According to r²SCAN, Pu2C3-type Th2C3 has an elastic constant C11 of 277 GPa, an elastic constant C12 of 87.5 GPa and an elastic constant C44 of 81.4 GPa.

According to r2SCAN+U, Mn2HfSnO6 (R3, rhombohedral) has an elastic constant C15 of -2.7 GPa.

According to r2SCAN+rVV10 and HSE06, KGdGeS4 (P21, monoclinic) has an elastic constant C44 of 10.0 GPa, an elastic constant C55 of 15.1 GPa, an elastic constant C66 of 17.5 GPa, an elastic constant C15 of -9.6 GPa, an elastic constant C25 of 0.2 GPa and an elastic constant C35 of 0.6 GPa.

At the r²SCAN level, Y3PtGa3Sn2 (P-62m) shows an elastic constant C11 of 90.8 GPa, an elastic constant C12 of 70.7 GPa, an elastic constant C13 of 49.9 GPa, an elastic constant C33 of 154 GPa and an elastic constant C44 of 52.9 GPa.